First-principles data

Calculations on SiH4F2·H2O (P2_1, No. 4) with r2SCAN+D4 yield a volume of the conventional unit cell of 236.6 Å³ and a number of atoms in the cell of 20.
With HSE12s, we obtain for C1 Ga1 Nb2 (R-3m, No. 166) a unit cell volume (hexagonal axes) of 173.2 Å³ and a number of atoms in the cell of 12.